Calculated properties

BaEu₂ZnO₅ in Pnma, orthorhombic by r²SCAN (remark: may be too low, without LO-TO splitting) → highest lattice vibrational frequency 569 cm^-1
C40 vanadium disilicide(101̄1) surface in P6₂22, hexagonal, terminated by half a plane of Si, with Si beneath by r²SCAN → workfunction 4.72 eV; vs lab value: VSi2 (P6222): work function 3.2 eV (298 K)
dimanganese nitride in P6₃/mmc, hexagonal, +1.2% (0001) biaxial strain by HSE12s → lowest q = 0 optical phonon frequency ν_opt (minus sign if imaginary) 120.2 cm^-1
Ca3Pd2Ga3Ge in P-62m by r²SCAN → formation energy -0.63 eV atom⁻¹
amorphous Ga30As21Se49 by r²SCAN+rVV10 (remark: a learned potential made the glass) → density 4.735 g/cc, Young's modulus E 35.176 GPa, mean coordination 3.120, average bond length 2.453 angstrom, ΔE_form -0.409 eV atom⁻¹
W(100) [Im3̄m] on top of monoclinic Ta₂O₅(111) by r²SCAN+rVV10 (remark: this method failed a lab check: work of separation) → work per unit area to separate the interface into two free surfaces 3.02 J m⁻²
Pb₃ZrTi₂O₉ in Cm, monoclinic, bismuth-on-lead substitution, 2a site at x = 0, y = 0, z = 0, growth conditions giving the lowest defect formation energy by r²SCAN with HSE06 band edges (remark: further charges may be stable) → formation energy E_f of the defect with charge +1 for a Fermi level at the top of the valence band -1.81 eV
Ir₇Al in Fm3̄m, cubic by r²SCAN → volume per atom 14.1 Å³ per atom